According to r²SCAN+rVV10 with HSE06 band edges, Si (100) covered by Ba3V2O8 (01-12), fit 2 has a valence band offset (Ba3V2O8 relative to Si) of -3.59 eV and a conduction band offset (Ba3V2O8 relative to Si) of 0.639 eV.
According to r²SCAN+rVV10 with HSE06 band edges, CdTe (110) covered by MgWO4 (010) has a valence band offset (MgWO4 relative to CdTe) of -2.50 eV and a conduction band offset (MgWO4 relative to CdTe) of 1.02 eV.
According to r²SCAN+rVV10 with HSE06 band edges, Pnma LaYO3(100) on F-43m TiPtGe(110) has a valence band offset (LaYO3 relative to TiPtGe) of -3.17 eV and a conduction band offset (LaYO3 relative to TiPtGe) of 1.68 eV.
At the r²SCAN+rVV10 with HSE06 band edges level, MgSiN2 (100) covered by CaO (100) shows a valence band offset (CaO relative to MgSiN2) of -1.16 eV and a conduction band offset (CaO relative to MgSiN2) of -1.44 eV.
At the r²SCAN+rVV10 with HSE06 band edges level, LaCuOS (102) covered by AlGaAs2 (100) [zincblende (110)] shows a valence band offset (AlGaAs2 relative to LaCuOS) of 0.51 eV and a conduction band offset (AlGaAs2 relative to LaCuOS) of -0.59 eV.
According to r²SCAN+rVV10 with HSE06 band edges, Cu2ZnSiS4 (010) covered by CaCd2P2 (0001) has a valence band offset (CaCd2P2 relative to Cu2ZnSiS4) of 1.20 eV and a conduction band offset (CaCd2P2 relative to Cu2ZnSiS4) of 0.12 eV.
According to r²SCAN+rVV10 with HSE06 band edges, Ge (110) covered by GaF3 (10-14) has a valence band offset (GaF3 relative to Ge) of -6.47 eV and a conduction band offset (GaF3 relative to Ge) of 0.618 eV.
According to r²SCAN+rVV10 with HSE06 band edges, AgTaF6 (001) covered by SrO2 (001) has a valence band offset (SrO2 relative to AgTaF6) of 1.88 eV and a conduction band offset (SrO2 relative to AgTaF6) of 1.39 eV.